Simulation summary

Formula	Symmetry	System	Functional	Result
kesterite Ag2ZnSiSe4	-	antisite silicon on the zinc sublattice, in the growth that favours it most	r²SCAN with HSE06 band edges	defect formation energy E^f for a mid-gap Fermi level 1.53 eV
CaHfN2	R-3m	-	r²SCAN+rVV10	volume 12.9 Å^3/atom